Within isotropic Eliashberg theory in r²SCAN, cubic Nb7Zr (space group Im-3m) is found to have a superconducting transition temperature from isotropic Eliashberg theory of 19.0 K.

cubic yttrium dodecaboride (space group Fm-3m) was studied in isotropic Eliashberg theory in r²SCAN, where its superconducting transition temperature from isotropic Eliashberg theory equals 0.0 K. Measurements on it find a superconducting temperature of 4.7 K.